First-principles data

When MgO8V4 (Pm, no. 6) is calculated with r²SCAN+U, the P_s is 30.5 μC/cm² and the ferroelectric switching barrier (upper bound) is 39.3 meV per atom.